r2SCAN+rVV10 predicts that NiCrO3 [R3c, rhombohedral] has a mass density of 5.70 g/cc, a signed distance to the hull of all other phases (positive above) of 11 meV per atom, a cohesion energy of 5.26 eV per atom and a density of states at the Fermi energy of 0.19 per eV per atom. r2SCAN meta-GGA predicts that SnF3 [Fm-3m, cubic] has a mass density of 3.54 g/cc and a cohesion energy of 4.04 eV per atom.